LaScZn$_{2}$ (P4/mmm) was studied in r²SCAN, where its energy above the hull (EAH) equals 26 meV per atom, its cohesive energy equals 3.07 eV per atom, its density of states at the Fermi level equals 0.80 per eV per atom, its bare linear specific-heat coefficient γ$_{b}$ equals 7.52 mJ/(mol K²) and its D$_{calc}$ equals 5.90 g/cc.

Mo3AlB4 (Pmmm) was studied in r²SCAN, where its energy above the hull (EAH) equals 38 meV per atom, its cohesive energy equals 6.10 eV per atom, its density of states at the Fermi level equals 0.33 per eV per atom, its bare linear specific-heat coefficient γ$_{b}$ equals 6.16 mJ/(mol K²) and its D$_{calc}$ equals 7.32 g/cc.

Cr8Ir (I4/mmm) was studied in r²SCAN, where its energy above the hull (EAH) equals 61 meV per atom, its cohesive energy equals 3.89 eV per atom, its density of states at the Fermi level equals 0.81 per eV per atom, its bare linear specific-heat coefficient γ$_{b}$ equals 17.19 mJ/(mol K²), its D$_{calc}$ equals 8.51 g/cc and its spin-orbit-corrected formation energy per atom equals 0.004 eV per atom.

Within r2SCAN+U, BaCeTi2O5 (P4/mmm) is found to have an energy above the hull (EAH) of 31 meV per atom, a density of states at the Fermi level of 0.28 per eV per atom, a bare linear specific-heat coefficient γ$_{b}$ of 5.85 mJ/(mol K²) and a D$_{calc}$ of 6.22 g/cc.

HfZrRu (I4mm) was studied in r²SCAN, where its energy above the hull (EAH) equals 104 meV per atom, its cohesive energy equals 6.59 eV per atom, its density of states at the Fermi level equals 0.91 per eV per atom, its bare linear specific-heat coefficient γ$_{b}$ equals 6.48 mJ/(mol K²), its D$_{calc}$ equals 10.94 g/cc and its spin-orbit-corrected formation energy per atom equals -0.477 eV per atom.

ScCoAs (P$\bar{6}$2m) was studied in r²SCAN, where its energy above the hull (EAH) equals 123 meV per atom, its cohesive energy equals 4.81 eV per atom, its density of states at the Fermi level equals 0.16 per eV per atom, its bare linear specific-heat coefficient γ$_{b}$ equals 1.14 mJ/(mol K²) and its D$_{calc}$ equals 6.55 g/cc.

La$_{2}$Cu$_{3}$AgAs$_{4}$ (P$\bar{4}$m2) was studied in r²SCAN, where its energy above the hull (EAH) equals 78 meV per atom, its cohesive energy equals 4.11 eV per atom, its density of states at the Fermi level equals 0.13 per eV per atom, its bare linear specific-heat coefficient γ$_{b}$ equals 3.2 mJ/(mol K²) and its D$_{calc}$ equals 7.54 g/cc.

Zr$_{2}$CoRh (Pmc2$_{1}$) was studied in r²SCAN, where its energy above the hull (EAH) equals 75 meV per atom, its cohesive energy equals 5.91 eV per atom, its density of states at the Fermi level equals 0.47 per eV per atom, its bare linear specific-heat coefficient γ$_{b}$ equals 4.40 mJ/(mol K²) and its D$_{calc}$ equals 8.30 g/cc.

La10MgGa9O30 (P-1) was studied in r²SCAN, where its energy above the hull (EAH) equals 19 meV per atom, its cohesive energy equals 5.99 eV per atom, its density of states at the Fermi level equals 0.35 per eV per atom, its bare linear specific-heat coefficient γ$_{b}$ equals 41.5 mJ/(mol K²) and its D$_{calc}$ equals 7.07 g/cc.

Within r²SCAN, Sr2Zn3 (Cmcm) is found to have an energy above the hull (EAH) of 2 meV per atom, a cohesive energy of 1.83 eV per atom, a density of states at the Fermi level of 0.81 per eV per atom, a bare linear specific-heat coefficient γ$_{b}$ of 9.55 mJ/(mol K²) and a D$_{calc}$ of 4.45 g/cc.

Within r²SCAN, MnCo$_{4}$Ni$_{4}$ (I4/mmm) is found to have an energy above the hull (EAH) of 77 meV per atom, a cohesive energy of 4.55 eV per atom, a density of states at the Fermi level of 0.82 per eV per atom, a bare linear specific-heat coefficient γ$_{b}$ of 17.37 mJ/(mol K²) and a D$_{calc}$ of 8.85 g/cc.

Within r²SCAN, LiSrPu$_{2}$N$_{4}$ (Cmcm) is found to have an energy above the hull (EAH) of 0.0 meV per atom, a cohesive energy of 4.85 eV per atom, a density of states at the Fermi level of 0.20 per eV per atom, a bare linear specific-heat coefficient γ$_{b}$ of 3.84 mJ/(mol K²), a D$_{calc}$ of 9.27 g/cc and a spin-orbit-corrected formation energy per atom of -1.271 eV per atom.